{"compound": "Co-Cu-Au-Ni compound CoCuAuNi2", "space_group": "#99", "method": "DFT (r2SCAN)", "conventional cell volume [Å³]": 122.3, "number of formula units Z": 2}
{"compound": "HgSnAs2 (mercury tin arsenide)", "space_group": "#122", "method": "hybrid DFT (HSE06)", "conventional cell volume [Å³]": 455.1, "number of formula units Z": 4}
{"compound": "cadmium orthosilicate", "space_group": "#122", "method": "DFT (r2SCAN)", "conventional cell volume [Å³]": 387.1, "number of formula units Z": 4}
{"compound": "Y2NiGe3", "space_group": "P6/mmm", "method": "DFT (r2SCAN)", "conventional cell volume (Z = 2) [Å³]": 235.2}
{"compound": "Cr5MnAs2", "space_group": "P-4m2", "method": "DFT-PBE", "conventional cell volume [Å³]": 95.52, "number of formula units Z": 1}
{"compound": "NiAs-type molybdenum mononitride", "space_group": "#194", "method": "DFT-PBE", "conventional cell volume (Z = 2) [Å³]": 41.08, "volume per atom [Å³]": 10.27}
{"compound": "Eu-Zn compound EuZn2", "space_group": "#74", "method": "PET-OMat-S (machine-learned potential)", "conventional cell volume (12 atoms) [Å³]": 268.3, "volume per atom [Å³]": 22.36}
{"compound": "barium copper tin sulfide", "space_group": "#40", "method": "r²SCAN+rVV10", "conventional cell volume [Å³]": 736.6, "number of atoms in the cell": 32, "volume per atom [Å³]": 23.02}
{"compound": "CdAl2S4", "space_group": "P-42m", "method": "HSE03", "conventional cell volume (Z = 1) [Å³]": 158.7}
{"compound": "Y2MnRe3Al4C2", "space_group": "#69", "method": "r²SCAN+rVV10", "conventional cell volume (48 atoms) [Å³]": 749.4}
{"compound": "Sr2Sn2AsP", "space_group": "Pm", "method": "hybrid DFT (HSE06)", "conventional cell volume [Å³]": 170.7, "number of formula units Z": 1, "volume per atom [Å³]": 28.44}
{"compound": "Mg3ZnSTe3", "space_group": "R3m", "method": "DFT (r2SCAN)", "conventional cell volume (hexagonal axes) [Å³]": 707.4, "number of atoms in the cell": 24, "volume per atom [Å³]": 29.48}